First-principles data

| formula | space group | case | theory | remark | Seebeck coefficient at 300 K (doping 1e+18 per cm³) [μV/K] | Seebeck coefficient at 300 K (doping 1e+19 per cm³) [μV/K] | Seebeck coefficient at 300 K (doping 1e+20 per cm³) [μV/K] | Seebeck coefficient at 300 K (doping 1e+21 per cm³) [μV/K] |
|---|---|---|---|---|---|---|---|---|
| NaTl-type NaIn | - | hole-type charge carriers | r²SCAN + SOC | The undoped crystal's own electrons and holes change the coefficient by 10 μV/K or more up to 10²¹ per cm³ at 300 K, up to 10²¹ at 600 K and up to 10²¹ at 900 K, and the second set's often at heavier doping and lower temperature too. Those values, of which some even have their sign reversed, hang on the overlap, and on giving electrons and holes the same relaxation time. r2SCAN can close a real gap. HSE06 gives these bands no gap | -13 | -13 | -12 | 7 |
| KSbB2O6 | Cc | electrons | r²SCAN + SOC | - | -437 | -244 | -87 | -22 |